First-principles data

In₃N₃Sc₄Zr₂ (C2/c, #15); DFT-r2SCAN; ΔE_hull 30 meV per atom; crystal binding energy relative to isolated atoms 5.40 eV per atom; total density of states (TDOS) at EF 0.36 per eV per atom; band-structure Sommerfeld coefficient γ_band 10.2 mJ/(mol K²); mass density 6.00 g/cc
FeB-type HfSi; r²SCAN, quasi-harmonic to first order, at constant pressure, with the electrons' part, if any; Cp(300 K) from r2SCAN 44.8 J/(mol K)
Ca₂GaO₆Ta (P2₁/c, #14); DFT-r2SCAN; lattice vibrational entropy at 50 K 9 J/(mol K); lattice vibrational entropy at 100 K 42 J/(mol K); lattice vibrational entropy at 200 K 123 J/(mol K); lattice vibrational entropy at 298 K 194 J/(mol K); lattice vibrational entropy at 600 K 345 J/(mol K); lattice vibrational entropy at 1000 K 467 J/(mol K)
rock-salt PbTe (Fm3̄m, #225); PET-OMAD-S (machine-learned potential); coefficient of linear expansion at 300 K averaged over the three principal axes 25.31 ppm/K; Grüneisen coefficient at a temperature of 300 K 2.518; Cp(300 K) 52.22 J/(mol K); S(298.15 K) 110.98 J/(mol K); vs lab value: linear thermal expansion coefficient 19.8 10⁻⁶/K (cubic, 300 K), Grüneisen parameter 2 (approximate value), heat capacity 50.6 J/(mol K) (single crystal), standard entropy 110 J/(mol K) (altaite, 298.15 K)